Simulation summary

DFT-r2SCAN run on orthorhombic lanthanum cadmium germanide (La2CdGe3) [Fmmm, #69] finished: net magnetization = 0.00 μB per atom
r²SCAN+rVV10 run on triclinic tin tungsten oxide (SnWO3) [P-1, #2] finished: net magnetization = 0.00 μB per atom
r²SCAN+rVV10 run on Ni3Ga [Pm-3m] finished: net magnetization = 0.23 μB per atom [lab value: Ni3Ga (Pm-3m): saturation moment per atom = 0.122 μB (doped with 1 at.% Fe; printed per Fe atom, magnetization)]
DFT-PBEsol run on Ba2RuHgO6 [Fm-3m] finished: net magnetization = 0.20 μB per atom
SCAN run on face-centered cubic Pd finished: net magnetization = 0.46 μB per atom
DFT-r2SCAN run on orthorhombic Nb3Mn intermetallic [Cmcm, #63] finished: net magnetization = 0.00 μB per atom
DFT-r2SCAN run on Be12GeSi8B3C9N3 [P63cm] finished: net magnetization = 0.00 μB per atom
r²SCAN+rVV10 run on trigonal Zr4C3Bi2 [P-3m1, #164] finished: net magnetization = 0.00 μB per atom
DFT-r2SCAN run on orthorhombic Fe3Pt5 intermetallic [Cmmm, #65] finished: net magnetization = 0.00 μB per atom
DFT-r2SCAN run on BeNb3O6 [Cmc21] finished: net magnetization = 0.00 μB per atom
r²SCAN+U run on monoclinic barium titanium oxide (BaTi8O16) [C2/c, #15] finished: net magnetization = 0.00 μB per atom
HISS run on RuCoCu intermetallic, (10-10) surface slab, t ≈ 9 Å, outermost Cu atoms replaced with Pt finished: net magnetization = 1.17 μB per atom
DFT-r2SCAN run on trigonal magnesium neptunium ruthenium oxide (MgNpRuO6) [P-31c, #163] finished: net magnetization = 0.56 μB per atom
DFT-PBEsol run on cubic CaMnO3 (remark: not the ground state) finished: net magnetization = 0.60 μB per atom
DFT-r2SCAN run on rhombohedral CaAg2(CO3)2 [R-3, #148] finished: net magnetization = 0.00 μB per atom
r²SCAN+rVV10 run on antifluorite K2Te finished: net magnetization = 0.00 μB per atom
DFT-r2SCAN run on hexagonal hafnium nickel phosphide (Hf2Ni12P7) [P-6, #174] finished: net magnetization = 0.00 μB per atom
DFT-r2SCAN run on ReB2 [R-3m] finished: net magnetization = 0.00 μB per atom
DFT-r2SCAN run on tetragonal uranium nickel antimonide (UNiSb2) [P4/nmm, #129] finished: net magnetization = 0.50 μB per atom
r²SCAN+rVV10 run on Zn2SnAs2I2 [P-4m2] finished: net magnetization = 0.00 μB per atom
DFT-r2SCAN run on cubic LiHf2Re intermetallic [Fm-3m, #225] finished: net magnetization = 0.00 μB per atom
N12 run on VZrPtS6 [P3m1] finished: net magnetization = 0.12 μB per atom
DFT-HSE06 run on rhombohedral potassium lutetium magnesium sulfide (KLuMg6S8) [R-3m, #166] finished: net magnetization = 0.00 μB per atom
r²SCAN+U run on rhombohedral lithium magnesium manganese bromide (Li2MgMnBr6) [R3, #146] finished: net magnetization = 0.00 μB per atom